Computed values

Formula & Space group & Case & Method & Result \\
\hline
tetragonal strontium titanium oxide & - & Au_Ti defect, 1/8 substitution & MACE-MPA-0+D3(BJ) (machine-learned potential) & substitution energy E_sub 11.0 eV \\
tetragonal Pt₅Pd & P4/mmm & - & r²SCAN & nearest-neighbour Pd–Pt distance 2.78 Å; dNN(Pt–Pt) 2.78 Å \\
monoclinic IrRu₅V₂ & Cm & - & r²SCAN & average partial charge on vanadium by Bader partitioning 1.17 e; average partial charge on ruthenium by Bader partitioning -0.32 e; average partial charge on iridium by Bader partitioning -0.74 e \\
rhombohedral HfAg₂Br₆ & R-3 & - & r²SCAN+rVV10 & volume per atom 28 Å³ per atom \\